Task: estimate the PBEsol result for RuIr$_2$Ni in #156.
Answer: unit cell volume 52.56 Å³ and number of atoms in the cell 4

Task: estimate the PET-OMAD-S (machine-learned potential) result for RuAl$_7$ in #2.
Answer: unit cell volume 120.2 Å³ and number of atoms in the cell 8

Q: What does TM give for Ba$_3$Mg$_3$AsP$_2$H$_3$ in #146?
A: The unit cell volume (hexagonal axes) is 749.9 Å³ and the number of formula units Z is 3.

Task: estimate the GAM result for CdInPSe in R3m.
Answer: unit cell volume (hexagonal axes) 343.9 Å³, number of formula units Z 3 and volume per atom 28.66 Å³

Task: estimate the PBEsol result for rock-salt PbTe in Fm-3m.
Answer: unit cell volume 267.3 Å³, number of atoms in the cell 8 and volume per atom 33.41 Å³

Q: What does PBEsol give for HfTaGeO$_6$ in #44?
A: The unit cell volume (18 atoms) is 183.0 Å³.

Q: What does LDA give for SnS2 in I-42d?
A: The unit cell volume (Z = 4) is 301.6 Å³ and the volume per atom is 25.14 Å³.

Task: estimate the PBEsol result for MgZn$_2$STe$_2$ in #44.
Answer: unit cell volume 314.3 Å³ and number of formula units Z 2